First-principles data

compound, symmetry, theory, result
B5NP4, "R3m, rhombohedral", MACE-MPA-0 (machine-learned potential), cell volume (hexagonal axes) 315.0 Å³; number of formula units Z 3
TiAu2Cu, "P4mm, tetragonal", SevenNet-l3i5 (machine-learned potential), volume of the unit cell (Z = 1) 65.59 Å³